At the r2SCAN level, C$_2$PSiZr$_4$ in P$\bar{6}$m2 shows a formation enthalpy of -1.07 eV atom⁻¹.